compound & space group & case & method & remark & result & experiment \\
\hline
Mg2HgSeTe2 & I-4m2 & - & PET-OMAD-S (machine-learned potential) & - & frequency of the lowest Γ-point optical mode (negative values denote imaginary frequencies) 22.54 cm⁻¹ & - \\
C4 Fe1 Gd2 Mn1 & P$\bar{4}$m2, #115 & - & DFT-r2SCAN & - & mass per unit volume 8.03 g/cm3; energy above the convex hull of competing phases 103 meV atom⁻¹; atomisation energy per atom 5.98 eV/atom; density of states at the Fermi level 0.39 per eV per atom & - \\
rutile-type CrO$_2$ & - & initial symmetry Pnnm & DFT-PBEsol & - & mass per unit volume 4.994 g/cm3; ⟨d$_{NN}$⟩ 1.886 Å; lattice parameter a 4.397 Å; lattice parameter c 2.889 Å; shortest Cr–X distance (X any atom) 1.886 Å & density 4.9 g/cm³, a = 4.42, c = 2.92 Å (rutile) \\
Ni3 Si1 & Pm$\bar{3}$m, #221 & +0.8% strain applied along the [111] axis & PET-MAD-S 1.6 (machine-learned potential) & without LO-TO splitting & highest phonon wavenumber at q = 0 (without LO–TO splitting) 327 cm⁻¹ & - \\
Au1 Cl4 K1 & I4/mcm, #140 & - & DFT-PBE & - & total magnetic moment per atom 0.0 μ_B/atom & - \\
In2TeSe & Cm & - & PET-OMat-S+D3(BJ) (machine-learned potential) & - & ΔE$_f$ -0.4 eV/atom & - \\
Mg1 O2 & P6$_3$/mmc, #194 & - & DFT-HSE06 & - & low-frequency dielectric constant 6 & - \\
Ga1 Ge1 H1 Sr1 & P3m1, #156 & - & DFT-PBE & - & mass per unit volume 4.88 g/cm3; energy above the convex hull of competing phases -36 meV atom⁻¹; atomisation energy per atom 3.04 eV/atom & - \\
Ga1 N2 Y1 & P$\bar{4}$m2, #115 & - & DFT-PBEsol & - & bulk modulus B 137 GPa & - \\
C1 I1 Y2 & P6$_3$/mmc, #194 & - & DFT-PBE & - & total magnetic moment per atom 0.0 μ_B/atom & - \\
Li2 Mg5 Ni3 O10 & P$\bar{1}$, #2 & - & DFT-r2SCAN & the magnetic order is undecided & maximum local magnetic moment 1.28 μB; net magnetization 0.26 T; absolute spin polarisation at the Fermi level 100 %; magnetic energy difference ΔE = E$_{other}$ − E$_{FM}$ (lowest-energy other order) 0.0 meV per magnetic atom & - \\
RaNi2As2 & I4/mmm & - & r2SCAN, from the optical spectrum & - & intraband plasma frequency 4.59 eV & - \\
F7 K3 & C2/m, #12 & - & r2SCAN+rVV10 & - & total magnetic moment per atom 0.0 μ_B/atom & - \\
Au2 Ba2 Bi1 K1 & P$\bar{3}$m1, #164 & - & r2SCAN+rVV10 & - & shear elastic modulus 14 GPa; Young's modulus E 37 GPa & - \\
Nb1 Se2 & P$\bar{6}$m2, #187 & - & vdW-DF-cx & - & mass per unit volume 6.51 g/cm3; energy above the convex hull of competing phases 7 meV atom⁻¹; density of states at the Fermi level 0.93 per eV per atom & Nb1 Se2 (hexagonal, P63/mmc): density 6.3 g/cm³ (298 K) \\
O7 Tl4 V2 & P$\bar{3}$m1, #164 & - & DFT-HSE06 & - & calculated smallest direct gap 3.29 eV; calculated band-gap energy (incl. SOC) 3.02 eV & - \\
InAs–GaAs alloy (47% GaAs) doped with Be to 10^18.55 cm⁻³ and grown at 750 °C at anion share 0.7 & - & - & HSE (33% exact exchange) defect and phase energies with PBEsol corrections in mass action & - & supersaturation expressed as a chemical potential difference -0.128 eV & - \\
HfV3N4 & P4/mmm & - & SevenNet-0 (machine-learned potential) & - & frequency of the lowest Γ-point optical mode (negative values denote imaginary frequencies) -216.2 cm⁻¹ & - \\
Te1 Zn1 & - & - & DFT-PBEsol & - & calculated band gap 1.2 eV & band gap 2.25 eV (sphalerite, at Γ) \\
Au1 Hf4 Zn1 & C2/m, #12 & (100) face, 17.0 Å thick film & DFT-PBEsol & - & D(E) averaged from about 0.2 eV below to about 0.2 eV above E$_F$ 1.138 states/eV per atom & - \\
Nb2 O3 Ta1 & P4$_2$/mmc, #131 & - & DFT-r2SCAN & - & ΔE$_f$ -2.2 eV/atom & - \\
Cl8 Ga2 Sr1 & I$\bar{4}$, #82 & - & r2SCAN+rVV10 & - & total magnetic moment per atom 0.0 μ_B/atom & - \\
YScIn2N4 & C2/m & - & DFT-HSE06 & - & calculated E$_g$ (direct) 3.067 eV & - \\
Al2 Ga1 N1 P2 & P3m1, #156 & (0001) plane strained biaxially by -0.75% & DFT-r2SCAN & - & volume per atom 17 A^3/atom & - \\
Al1 Sc2 Tc1 & P4/mmm, #123 & - & DFT-r2SCAN & - & volume per atom 18 A^3/atom & - \\
Cl1 S1 Ti1 & P1, #1 & - & r2SCAN+U+rVV10 & - & ΔE$_f$ -1.6 eV/atom & - \\
F1 Li1 & - & at 10 gigapascals & DFT-PBE & - & bulk modulus B 107 GPa & F1 Li1 (NaCl structure, Fm-3m) at ambient pressure: bulk modulus 66.51 GPa (ultrasonic) \\
F1 K2 Nb1 O3 & I4mm, #107 & - & DFT-HSE06 & - & calculated smallest direct gap 3.97 eV & - \\
YCuS2 & P212121 & - & DFT-r2SCAN & - & mass per unit volume 4.49 g/cm3; energy above the convex hull of competing phases 52 meV atom⁻¹; atomisation energy per atom 5.03 eV/atom & - \\
Al1 Na1 Ni3 O5 & P2$_1$/m, #11 & - & DFT-r2SCAN & - & total magnetic moment per atom 0.0 μ_B/atom & - \\
Al4 Ga1 O20 Sb5 & C2/m, #12 & - & DFT-r2SCAN & - & CBM effective mass 0.31 m_0 & - \\
rock-salt ZrC & Fm-3m & - & WC & - & ΔE$_f$ -1.0 eV/atom & formation enthalpy -192 kJ/mol (face-centred cubic, 298 K) \\